At the r2SCAN level, cubic YNbAl4 intermetallic [F-43m, cubic] shows a plasma frequency ω_p of 0.58 eV, a v_F,rms of 2.29 ×10⁵ m/s and an electrical resistivity times electron MFP of 382 ×10⁻¹⁶ Ω m².
According to r2SCAN, CsRh2O4 [Pmmn] has a plasma frequency ω_p of 1.66 eV, a v_F,rms of 1.82 ×10⁵ m/s, an electrical resistivity times electron MFP of 37.1 ×10⁻¹⁶ Ω m², a minimum plasma energy ħω_p of 0.16 eV, a maximum plasma energy ħω_p of 2.07 eV and a resistivity–mean free path product along the best axis of 24.9 ×10⁻¹⁶ Ω m².
At the r2SCAN level, beta-strontium disilicide shows a plasma frequency ω_p of 3.60 eV, a v_F,rms of 6.45 ×10⁵ m/s, an electrical resistivity times electron MFP of 25.3 ×10⁻¹⁶ Ω m², a minimum plasma energy ħω_p of 2.93 eV, a maximum plasma energy ħω_p of 3.90 eV and a resistivity–mean free path product along the best axis of 22.1 ×10⁻¹⁶ Ω m².
According to r2SCAN, orthorhombic calcium nickel silicide Ca3Ni2Si7 [Cmmm, orthorhombic] has a plasma frequency ω_p of 4.66 eV, a v_F,rms of 5.73 ×10⁵ m/s, an electrical resistivity times electron MFP of 13.8 ×10⁻¹⁶ Ω m², a minimum plasma energy ħω_p of 2.75 eV, a maximum plasma energy ħω_p of 5.46 eV and a resistivity–mean free path product along the best axis of 10.0 ×10⁻¹⁶ Ω m².
At the r2SCAN level, orthorhombic MnSn3 intermetallic [Cmce, orthorhombic] shows a plasma frequency ω_p of 3.48 eV, a v_F,rms of 4.89 ×10⁵ m/s, an electrical resistivity times electron MFP of 21.9 ×10⁻¹⁶ Ω m², a minimum plasma energy ħω_p of 3.28 eV, a maximum plasma energy ħω_p of 3.72 eV and a resistivity–mean free path product along the best axis of 21.7 ×10⁻¹⁶ Ω m².
According to r2SCAN+rVV10, rhombohedral sodium palladium bromide Na3PdBr6 [R-3, rhombohedral] has a plasma frequency ω_p of 0.72 eV, a v_F,rms of 0.86 ×10⁵ m/s, an electrical resistivity times electron MFP of 117 ×10⁻¹⁶ Ω m², a minimum plasma energy ħω_p of 0.69 eV, a maximum plasma energy ħω_p of 0.74 eV and a resistivity–mean free path product along the best axis of 111 ×10⁻¹⁶ Ω m².
According to r2SCAN, orthorhombic bismuth gold oxide Bi3AuO7 [C2221, orthorhombic] has a plasma frequency ω_p of 0.56 eV, a v_F,rms of 1.15 ×10⁵ m/s, an electrical resistivity times electron MFP of 247 ×10⁻¹⁶ Ω m², a minimum plasma energy ħω_p of 0.49 eV, a maximum plasma energy ħω_p of 0.64 eV and a resistivity–mean free path product along the best axis of 191 ×10⁻¹⁶ Ω m².
At the r2SCAN level, tetragonal lanthanum palladium gallium germanide La2PdGa3Ge4 [P-4m2, tetragonal] shows a plasma frequency ω_p of 4.76 eV, a v_F,rms of 8.05 ×10⁵ m/s, an electrical resistivity times electron MFP of 19.8 ×10⁻¹⁶ Ω m², a minimum plasma energy ħω_p of 1.72 eV, a maximum plasma energy ħω_p of 5.70 eV and a resistivity–mean free path product along the best axis of 14.3 ×10⁻¹⁶ Ω m².
At the r2SCAN level, Fe2Pd4Au3 [C2/m] shows a plasma frequency ω_p of 5.55 eV, a v_F,rms of 5.25 ×10⁵ m/s, an electrical resistivity times electron MFP of 10.2 ×10⁻¹⁶ Ω m², a minimum plasma energy ħω_p of 4.87 eV, a maximum plasma energy ħω_p of 6.42 eV and a resistivity–mean free path product along the best axis of 7.06 ×10⁻¹⁶ Ω m².
At the r2SCAN level, monoclinic lanthanum cerium yttrium nitride LaCeY2N4 [P2/m, monoclinic] shows a plasma frequency ω_p of 2.12 eV, a v_F,rms of 2.64 ×10⁵ m/s, an electrical resistivity times electron MFP of 42.6 ×10⁻¹⁶ Ω m², a minimum plasma energy ħω_p of 2.07 eV, a maximum plasma energy ħω_p of 2.17 eV and a resistivity–mean free path product along the best axis of 36.7 ×10⁻¹⁶ Ω m².
At the r2SCAN level, orthorhombic scandium ruthenium arsenide ScRuAs [Ima2, orthorhombic] shows a plasma frequency ω_p of 2.71 eV, a v_F,rms of 3.65 ×10⁵ m/s, an electrical resistivity times electron MFP of 26.8 ×10⁻¹⁶ Ω m², a minimum plasma energy ħω_p of 0.97 eV, a maximum plasma energy ħω_p of 4.41 eV and a resistivity–mean free path product along the best axis of 10.8 ×10⁻¹⁶ Ω m².
According to r2SCAN, CaAu2SnGe [P4/nmm] has a plasma frequency ω_p of 5.52 eV, a v_F,rms of 8.64 ×10⁵ m/s, an electrical resistivity times electron MFP of 14.4 ×10⁻¹⁶ Ω m², a minimum plasma energy ħω_p of 5.42 eV, a maximum plasma energy ħω_p of 5.72 eV and a resistivity–mean free path product along the best axis of 14.3 ×10⁻¹⁶ Ω m².
At the r2SCAN level, rhombohedral Au6In intermetallic [R-3, rhombohedral] shows a plasma frequency ω_p of 8.02 eV, a v_F,rms of 12.4 ×10⁵ m/s, an electrical resistivity times electron MFP of 9.75 ×10⁻¹⁶ Ω m², a minimum plasma energy ħω_p of 7.77 eV, a maximum plasma energy ħω_p of 8.14 eV and a resistivity–mean free path product along the best axis of 9.75 ×10⁻¹⁶ Ω m².
At the r2SCAN level, orthorhombic PdPtGa intermetallic [Pnma, orthorhombic] shows a plasma frequency ω_p of 4.61 eV, a v_F,rms of 5.33 ×10⁵ m/s, an electrical resistivity times electron MFP of 13.5 ×10⁻¹⁶ Ω m², a minimum plasma energy ħω_p of 3.81 eV, a maximum plasma energy ħω_p of 5.11 eV and a resistivity–mean free path product along the best axis of 11.8 ×10⁻¹⁶ Ω m².
According to r2SCAN, D024 TiNi3 has a plasma frequency ω_p of 1.99 eV, a v_F,rms of 3.12 ×10⁵ m/s, an electrical resistivity times electron MFP of 48.0 ×10⁻¹⁶ Ω m², a minimum plasma energy ħω_p of 1.87 eV, a maximum plasma energy ħω_p of 2.21 eV and a resistivity–mean free path product along the best axis of 33.2 ×10⁻¹⁶ Ω m².
At the r2SCAN level, B11 TiAg shows a plasma frequency ω_p of 3.70 eV, a v_F,rms of 3.95 ×10⁵ m/s, an electrical resistivity times electron MFP of 14.8 ×10⁻¹⁶ Ω m², a minimum plasma energy ħω_p of 3.03 eV, a maximum plasma energy ħω_p of 3.99 eV and a resistivity–mean free path product along the best axis of 12.9 ×10⁻¹⁶ Ω m².